Within r2SCAN with spin–orbit coupling, p-type conduction in BaGeS2 (P21/c) is found to have a max. power factor/τ (T = 300 K) of 5.2 ×10¹⁰ W/(m K² s), a max. power factor/τ (T = 600 K) of 10 ×10¹⁰ W/(m K² s) and a max. power factor/τ (T = 900 K) of 13 ×10¹⁰ W/(m K² s).
Within r2SCAN with spin–orbit coupling, electron transport in V2O5 (C2/m) is found to have a max. power factor/τ (T = 300 K) of 7.9 ×10¹⁰ W/(m K² s), a max. power factor/τ (T = 600 K) of 16 ×10¹⁰ W/(m K² s) and a max. power factor/τ (T = 900 K) of 19 ×10¹⁰ W/(m K² s).
Electrons in BaZnOTe (P63mc) was studied in r2SCAN with spin–orbit coupling, where its maximum power factor divided by relaxation time at room temperature with a Seebeck coefficient magnitude of at least 100 μV/K equals 15 ×10¹⁰ W/(m K² s).
Within r2SCAN with spin–orbit coupling, p-type conduction in chalcopyrite AlCuSe2 is found to have a maximum power factor divided by relaxation time at room temperature with a Seebeck coefficient magnitude of at least 100 μV/K of 12 ×10¹⁰ W/(m K² s).
P-type conduction in GeAs4Se8 (F-43m) was studied in r2SCAN with spin–orbit coupling (remark: The undoped crystal's own electrons and holes change the coefficient by 10 μV/K or more up to 10¹⁸ per cm³ at 600 K and up to 10¹⁹ at 900 K, and the second set's often at heavier doping and lower temperature too. Those values, of which some even have their sign reversed, hang on the gap, and on giving electrons and holes the same relaxation time. r2SCAN usually makes a gap too narrow. HSE06 gives these bands a gap of 0.85 eV), where its max. power factor/τ (T = 300 K) equals 23 ×10¹⁰ W/(m K² s), its max. power factor/τ (T = 600 K) equals 47 ×10¹⁰ W/(m K² s) and its max. power factor/τ (T = 900 K) equals 66 ×10¹⁰ W/(m K² s).
Electron transport in Bi3AsTe3 (P21/m) was studied in r2SCAN with spin–orbit coupling (remark: The undoped crystal's own electrons and holes change the coefficient by 10 μV/K or more up to 10²⁰ per cm³ at 300 K, up to 10²⁰ at 600 K and up to 10²⁰ at 900 K, and the second set's often at heavier doping and lower temperature too. Those values hang on the overlap, and on giving electrons and holes the same relaxation time. r2SCAN can close a real gap. HSE06 gives these bands no gap), where its max. power factor/τ (T = 300 K) equals 18 ×10¹⁰ W/(m K² s), its max. power factor/τ (T = 600 K) equals 52 ×10¹⁰ W/(m K² s) and its max. power factor/τ (T = 900 K) equals 74 ×10¹⁰ W/(m K² s).
Electron transport in ordered In0.5Al0.5Se (C2/c) was studied in HSE06 with spin–orbit coupling, where its max. power factor/τ (T = 300 K) equals 2.7 ×10¹⁰ W/(m K² s), its max. power factor/τ (T = 600 K) equals 9.4 ×10¹⁰ W/(m K² s) and its max. power factor/τ (T = 900 K) equals 19 ×10¹⁰ W/(m K² s).
Within HSE06 with spin–orbit coupling, electron transport in YLaS2F2 (P4mm) is found to have a max. power factor/τ (T = 300 K) of 3.2 ×10¹⁰ W/(m K² s), a max. power factor/τ (T = 600 K) of 8.9 ×10¹⁰ W/(m K² s) and a max. power factor/τ (T = 900 K) of 16 ×10¹⁰ W/(m K² s).